CaZn3O4 (Cm) by r²SCAN => energy above hull (E_hull) 100 meV per atom, cohesive energy E_c 4.16 eV atom⁻¹, density ρ 4.78 g/cm^3
ordered LaIn0.8Ga0.2 (P4/mmm) by r²SCAN (remark: metallic, and in good metals electrons carry most of the heat) => B/G 2.34, longitudinal sound velocity v_L 3.49 km/s, sound velocity v_T (shear mode) 1.82 km/s, average sound velocity 2.04 km/s, Debye temperature (Θ_D) 195 K, κ_L,min 0.41 W/m·K
La3Zn4Si4 (Immm) by r²SCAN => imaginary part of the interband dielectric function at 3 eV 17, imaginary part of the interband dielectric function at 5 eV 8.0
rhombohedral Ba2BiSbO6, ε_biax = -2% in the (0001) plane by GGA-PBEsol => frequency of the lowest Γ-point optical mode (negative values denote imaginary frequencies) -64.46 cm⁻¹, mean clamped-ion dielectric constant 5.473, directionally averaged long-wavelength refractive index 2.339, double refraction (n_e − n_o) -0.002
GdYO2Se (P3m1) by r²SCAN => m_h (∥ ab) 0.60 m_0, hole effective mass along the c axis 4.7 m_0
YScAl2N4 (R3m) by SevenNet-0 (machine-learned potential) => elastic constant C44 95.75 GPa, Poisson's ratio (Hill) 0.383, polycrystalline longitudinal sound velocity 8.215 km/s, polycrystalline transverse sound velocity 3.580 km/s, Debye temperature from elastic constants 543.2 K
SrCoGa4 (100) surface (Pmma), half a layer of Ga termination above Ga and SrCoGa by r²SCAN => surface energy 1.19 J m-2
LiEuNiF6 (P-31c) by r²SCAN+U => DOS effective mass m_d* of the conduction band 32 m_0, N_C (300 K) 4.6e+21 cm^-3, CB1–CB2 separation within the CBM spin channel 0.00 eV, effective mass (holes) 14 m_0, hole density-of-states effective mass 14 m_0, N_V (300 K) 1.4e+21 cm^-3
Tl2PdF6 (P-3m1) by HSE => computed bandgap energy 3.07 eV
CoAl3 (P6_3/mmc), uniaxial strain ∥ [0001]: +2.25%, transverse dimensions constant by HSE => electronic DOS in a window of about ±0.2 eV centered on the Fermi energy 0.145 states/eV per atom, ΔE vs. the undeformed cell 6.339 meV per atom, σ_uniaxial (tensile > 0) 6.436 GPa
Hf2MoPt (P4/mmm) by BEEF-vdW => bulk modulus 171 GPa
RbPuTiBr6 (Cc) by HSE => computed smallest direct band-gap energy E_g,dir 1.67 eV
B2 ScAg (Pm-3m) by r²SCAN => √⟨u²⟩ per Cartesian component for Sc at 0 K 0.050 Å, √⟨u²⟩ per Cartesian component for Ag at 0 K 0.048 Å
Mg2IrZn2 (C2/c) by r²SCAN => magnitude of e²qQ/h at the Zn site 19.3 MHz, Zn NQR frequency ν_NQR (highest line) 5.30 MHz
CaMnF6 (C2/m) by r²SCAN+U => effective mass of holes at 10° to the bc-plane normal 6.3 m_0, m_h* along b 14 m_0, hole band mass in a direction inclined at 10° to [001] 16 m_0
CuTh2(PO4)3 (C2/c) by r²SCAN shifted to the HSE06 gap => index of refraction at 589 nm for light polarized 11° from the c-axis 1.75, b-axis refractive index at 589 nm 1.76, n(589 nm) at 31° from the a axis 1.77
Tl2AgPaTe4 (P2/m) by r²SCAN + SOC => spin splitting of the valence band 0.00 meV, valence-band spin-splitting strength α_v 0.00 eV Å, spin splitting of the conduction band 0.00 meV, conduction-band spin-splitting coefficient α 0.00 eV Å
stibiotantalite (TaSbO4) by r²SCAN => Bader partial charge averaged over Ta sites 3.05 e, Bader partial charge averaged over Sb sites 2.04 e, Bader partial charge averaged over O sites -1.27 e
LaOsGe3 (I4mm) by r²SCAN with the coupling to phonons => Sommerfeld constant γ from r2SCAN 6.37 mJ/(mol K²)
C4H3AgN2O (P2_1/c) by r²SCAN+rVV10 => first-order pressure coefficient of the electronic gap -112 meV/GPa, computed volumetric deformation potential of the energy gap 2.95 eV, computed V(∂E_g^dir/∂V) 2.67 eV, incompressibility K 26.3 GPa
MgFeSnO4 (Imma) by r²SCAN+U => avg. spin mag. moment per Fe (own + induced) 4 μ_B
langasite-type barium tantalum gallium silicate by r²SCAN => density ρ 5.48 g/cm^3, E_compound − E_competing phases -23 meV per atom, cohesive energy E_c 6.03 eV atom⁻¹
Nb2Co2Zn (P4/mbm) by r²SCAN => mean imaginary dielectric constant ε₂ due to interband transitions at wavelengths of 800 to 2500 nm 40
Sc3MgAl12 (Im-3m), spin-orbit: if heavy by r²SCAN => lowest principal value of ρ_e-ph at 300 K from r2SCAN with any correction for spin-orbit interaction 15.52 μΩ-cm, maximum-to-minimum directional resistivity ratio from r2SCAN with any spin-orbit coupling correction 1.00, Ziman resistivity ρ_e-ph at T = 77 K (r²SCAN plus SOC correction, if any) 1.33 μΩ-cm, (1/ρ)(dρ/dT) of the phonon-limited resistivity at 300 K in r2SCAN with any SOC correction 0.402 % per K, electron transport relaxation time τ_tr at 300 K (Drude model, r2SCAN, incl. any SOC correction) 17.0 fs, ω_p (r2SCAN + SOC correction, if any) 4.30 eV